Experimental results

According to lab measurements, Ca has a Sommerfeld coefficient of 2.72 mJ/(mol K²).
According to lab measurements, NbC0.83 (Fm-3m, B1, disordered) has a Sommerfeld coefficient of 2.54 mJ/(mol K²).
In the laboratory, CeRh shows a Sommerfeld coefficient of 12 mJ/(mol K²).